Calculated properties

crystal & space group & theory & onset of interband transitions [eV] & opaque-surface solar absorptance α$_{sol}$ [%] & T$_{vis}$ of a 10 nm film [%] & width of the hyperbolic region [eV] & average imaginary part of the interband relative permittivity (800–2500 nm) \\
\hline
Sc4C7 & P21/c & r2SCAN & 0.50 & 60 & 31 & 0.00 & 6.4 \\
LaCrAs$_2$ & R$\bar{3}$m & r2SCAN & 0.52 & 53 & 27 & 0.00 & 15 \\
PbHgO & P4/nmm & r2SCAN+rVV10 & 1.91 & 66 & 46 & 0.00 & 0.01 \\